First-principles data

According to r2SCAN+U, SrCu<sub>2</sub>(SeO<sub>3</sub>)<sub>2</sub>Cl<sub>2</sub> in P2<sub>1</sub> has a Se–O nearest-neighbor distance of 1.69 angstrom, a Cu–O nearest-neighbor distance of 1.93 angstrom, a Cu–Cl nearest-neighbor distance of 2.32 angstrom and a Sr–O nearest-neighbor distance of 2.50 angstrom.